DFT results

| Compound | Space group | System | Functional | Refractive index at 589 nm including excitonic effects |
|---|---|---|---|---|
| cubic CaAgRhH₆ | F4̄3m | uniaxial strain ∥ [001]: -1.5% | HSE06+BSE | 2.482 |